BEEF-vdW gives Cu3Ti-type SnCu₃ a cell volume V of 119.9 Å³, a number of atoms in the cell of 8 and a volume per atom of 14.99 Å³.
r2SCAN meta-GGA predicts that PtMoWSi₃ [#38] has a conventional cell volume of 170.2 Å³ and a number of atoms in the cell of 12.
r2SCAN meta-GGA gives Au₅Cu₄ [#139] a unit-cell volume (18 atoms) of 269.6 Å³.
DFT-LDA predicts that PbRhIrTi [#119] has a volume of the unit cell of 125.0 Å³ and a number of formula units Z of 2.
MS2 gives Pb2FeTaO6 [P4/mmm] (remark: not the ground state; doubtful) a volume of the unit cell of 122.6 Å³ and a number of atoms in the cell of 10.
DFT (PBEsol) predicts that Bi₂Ba₂O₂Se₃ [#12] has a unit cell volume of 465.1 Å³ and a number of formula units Z of 2.
vdW-DF-cx gives Cu₂Te₂S [#12] a unit-cell volume (20 atoms) of 449.6 Å³.
DFT (PBEsol) gives B1 InN a volume of the conventional unit cell (Z = 4) of 100.4 Å³.
PET-OMAD-S (machine-learned potential) predicts that Pd₄P [#88] has a cell volume V of 289.4 Å³, a number of formula units Z of 4 and a volume per atom of 14.47 Å³.
r2SCAN meta-GGA predicts that Mo2CoNiPt3 [P21/m] has a unit cell volume (Z = 4) of 390.9 Å³.
r2SCAN+rVV10 predicts that MgTe [#176] has a cell volume (Z = 6) of 480.5 Å³ and a volume per atom of 40.04 Å³.
DFT-LDA gives ordered Mg₀.₂₅Cd₀.₇₅S [#12] a cell volume (16 atoms) of 298.6 Å³.
r2SCAN meta-GGA predicts that CuBS₂ [#26] has a conventional cell volume (8 atoms) of 113.4 Å³ and a volume per atom of 14.17 Å³.
SOGGA predicts that TaGaO₄ [#12] has a volume of the unit cell of 299.8 Å³, a number of atoms in the cell of 24 and a volume per atom of 12.49 Å³.
MACE-MPA-0 (machine-learned potential) gives ZnIn2GeO6 [P-6m2] a unit cell volume of 125.0 Å³ and a number of atoms in the cell of 10.
DFT (PBEsol) gives cubic perovskite TiPbO₃ a cell volume (Z = 1) of 60.30 Å³.